Simulation summary

Calculations on rhombohedral ZrN (space group R-3m) with r2SCAN yield a volume of the conventional unit cell (hexagonal axes, 18 atoms) of 217.3 Å³.

With r2SCAN, we obtain for tetragonal MgZn<sub>7</sub>Pd<sub>4</sub>O<sub>12</sub> (space group P-4m2) a conventional cell volume of 289.7 Å³ and a number of atoms in the cell of 24.

With r2SCAN, we obtain for YRhAuCd (space group Pmmm) a unit cell volume (Z = 1) of 77.25 Å³.

Calculations on ullmannite-type PdSbS (space group P213) with PET-OMat-S (machine-learned potential) yield a cell volume V of 246.3 Å³, a number of atoms in the cell of 12 and a volume per atom of 20.53 Å³.

With r2SCAN, we obtain for tetragonal Rb<sub>5</sub>Au<sub>2</sub>Te (space group I4/mcm) a cell volume V (32 atoms) of 1364 Å³.

With r2SCAN, we obtain for Sr3BiO6 (space group R-3) a volume of the conventional unit cell (hexagonal axes, 30 atoms) of 496.2 Å³ and a volume per atom of 16.54 Å³.

Calculations on monoclinic FeCo<sub>3</sub>Pt<sub>4</sub>Ni<sub>6</sub> (space group Pm) with r2SCAN yield a conventional cell volume of 174.1 Å³ and a number of formula units Z of 1.

Calculations on AlB2-type BaGa<sub>2</sub> with r2SCAN yield a unit cell volume of 86.55 Å³ and a number of formula units Z of 1.

With rVV10, we obtain for triclinic BaV<sub>2</sub>F<sub>12</sub> (space group P1) a unit-cell volume of 217.0 Å³ and a number of formula units Z of 1.

With PET-OMat-S (machine-learned potential), we obtain for orthorhombic Sr<sub>3</sub>Hf<sub>2</sub>TiPt<sub>6</sub> (space group Cmmm) a unit cell volume (Z = 2) of 511.1 Å³.

Calculations on Cu9Ge (space group P21/m) with r2SCAN yield a unit-cell volume (20 atoms) of 235.4 Å³.

With r2SCAN, we obtain for tetragonal Be<sub>4</sub>Sb<sub>2</sub>SiTe<sub>3</sub> (space group I-4m2) a unit cell volume of 468.8 Å³ and a number of formula units Z of 2.